Computed values

[harmonic phonons in HSE06 (as a correction to r²SCAN's)] Ba2 O6 Te1 Zn1 [R3̄m], element: Ba: minimum Γ-point optical mode frequency with the HSE06 hybrid functional (imaginary modes negative) = -56 cm⁻¹, highest Γ-point phonon frequency without LO-TO splitting (HSE06) = 778 cm⁻¹, minimum phonon frequency over cell-doubling q-points from HSE06 (negative values denote imaginary frequencies) = -55 cm⁻¹, frequency of the most unstable phonon mode in HSE06 (negative, or 0 if all modes are stable) = -56 cm⁻¹, highest HSE06 phonon frequency = 780 cm⁻¹